First-principles data

r2SCAN + spin-orbit coupling gives monoclinic K3YSb2Te6 in C2/m an energy separation of the spin-split valence bands of 0.00 meV, a valence-band spin-splitting strength αv of 0.00 eV Å, a SOC-induced conduction-band spin splitting of 0.00 meV and a linear spin-splitting coefficient of the conduction band of 0.00 eV Å.

r2SCAN + spin-orbit coupling predicts that monoclinic Hf2ON2 in P21/m has an energy separation of the spin-split valence bands of 0.00 meV, a valence-band spin-splitting strength αv of 0.00 eV Å, a SOC-induced conduction-band spin splitting of 0.00 meV and a linear spin-splitting coefficient of the conduction band of 0.00 eV Å.